{"formula": "tetragonal Ta-Zn compound Ta5Zn18", "sg": "P4/mmm", "case": "no spin", "xc": "r²SCAN", "formation energy from the elements [eV per atom]": 0.02}
{"formula": "MnP-type WP", "sg": "Pnma", "xc": "r²SCAN", "remark": "doubtful: it includes the strain energy of another functional's geometry", "formation energy from the elements [eV per atom]": -0.38}